DFT results

PET-OMat-S (machine-learned potential) run on Sn7Pd3 in Im-3m finished: G_H = 8.85 GPa, E_VRH = 25.51 GPa, elastic stiffness constant C11 = 85.63 GPa, elastic stiffness constant C12 = 64.36 GPa, elastic stiffness constant C44 = 7.83 GPa, Hill-averaged Poisson ratio = 0.441
SevenNet-0 (machine-learned potential) run on CoAg2GeSe4 in Pmn21 (remark: not the ground state) finished: G_H = 11.16 GPa, E_VRH = 30.61 GPa, Hill-averaged Poisson ratio = 0.372, v_L (polycrystal) = 3.130 km/s, v_t (polycrystal) = 1.414 km/s, Debye characteristic temperature from elastic data = 163.1 K